With PBEsol, we obtain for Ga$_{3}$Al$_{3}$Pt$_{2}$Co$_{4}$ [Pmmm] (2:2 superlattice) a formation energy from the elements of -0.56 eV/atom. Calculations on Ca$_{6}$N$_{3}$H$_{2}$Br [P-3m1] with r²SCAN yield a magnetization M of 0.00 μB per atom. Calculations on ZnMg$_{3}$Ca [P2$_{1}$/m] with r²SCAN yield an EFG V$_{zz}$ (Ca) of 1.51 ×10²¹ V/m², a Ca quadrupolar asymmetry parameter η$_{Q}$ of 0.19, a magnitude of the Ca quadrupole coupling constant of 1.49 MHz, a highest-frequency Ca NQR line of 0.317 MHz, an EFG V$_{zz}$ (Zn) of -1.20 ×10²¹ V/m² and a Zn quadrupolar asymmetry parameter η$_{Q}$ of 0.44. With r²SCAN, we obtain for Pt$_{2}$Ho$_{3}$(100) [P4/mbm] a surface energy per unit area of 1.21 J m-2. With PBEsol, we obtain for Ga$_{4}$Mn$_{4}$WCr$_{3}$Mo$_{4}$ [P-43m] (cell parameters taken from Mo$_{4}$Cr$_{3}$WMn$_{4}$Al$_{4}$) a magnetization M of 0.49 μB per atom. With HSE06, we obtain for C$_{2}$H$_{7}$NO$_{3}$S [P2$_{1}$/c] a calculated smallest direct gap of 7.87 eV and a calculated band-gap energy (incl. SOC) of 7.83 eV. With HSE06, we obtain for SnLi$_{8}$ [I4/mmm] a volume per atom of 19.2 Å³/atom. Calculations on Sc$_{2}$Si$_{2}$O$_{7}$ [P2$_{1}$/c] with HSE06 yield a calculated band-gap energy of 6.68 eV. Calculations on NaAgZnCdIn2S6 [Pm] with vdW-DF-C09 yield a volume per atom of 24.4 Å³/atom. Calculations on Y2Ir2In [Immm] (-1.5% biaxial strain in the (100) plane) with SCAN yield a density of states within about 0.2 eV of the Fermi energy of 0.660 states/eV per atom. With r2SCAN+rVV10, we obtain for OsF$_{5}$ [P2$_{1}$/c] a calculated smallest direct gap of 1.66 eV and a calculated band-gap energy (incl. SOC) of 1.41 eV. Calculations on the (101) surface of Ti2Pt2AlSb [I-42d] (ending in Pt over TiSb, from the bulk band edges) with HSE06 yield a conduction band minimum below the vacuum level of 3.33 eV. With r2SCAN+SOC, we obtain for Al$_{2}$Fe$_{5}$V [I4/mmm] an orbital magnetic moment of vanadium with spins along c of -0.021 μ_B and an orbital moment per V atom (M ∥ a) of -0.018 μ_B. Calculations on a substitutional silicon impurity at the phosphorus site (Si$_{P}$) in CoP$_{3}$ skutterudite (optimal growth conditions for forming the defect) with r2SCAN with HSE06 band edges yield a formation energy ΔE$_{f}$ with the Fermi level at the center of the bandgap of -0.13 eV. Calculations on F on N's site in wurtzite GaN [P63mc] with HSE06 yield a metastable trap level E$_{t}$ − E$_{v}$ (2+/+) of 2.89 eV, a metastable trap depth E$_{c}$ − E$_{t}$ (2+/+) of 0.31 eV, a metastable trap level E$_{t}$ − E$_{v}$ (+/0) of 2.48 eV and a metastable trap depth E$_{c}$ − E$_{t}$ (+/0) of 0.72 eV. Calculations on a cadmium monovacancy (V$_{Cd}$) in CdMg$_{2}$Se$_{3}$ [Cc] (optimal growth conditions for forming the defect) with r2SCAN+rVV10 with HSE06 band edges yield an E$_{form}$ at the VBM (q = +3) of 1.53 eV, an E$_{form}$ at the VBM (q = +2) of 1.24 eV, an E$_{form}$ at the VBM (q = 0) of 3.00 eV, an E$_{form}$ at the VBM (q = -1) of 3.35 eV and an E$_{form}$ at the VBM (q = -2) of 5.16 eV.